At the r²SCAN level, a (112) slab of Ag<sub>5</sub>Au<sub>4</sub>Zn<sub>2</sub> in C2/m, monoclinic shows an E<sub>vac</sub> − E<sub>F</sub> of 4.52 eV.
At the B1WC level, AlVO<sub>4</sub> in F-43m, cubic (remark: without LO-TO splitting) shows a highest-frequency Γ mode without LO–TO splitting of 1076 1/cm.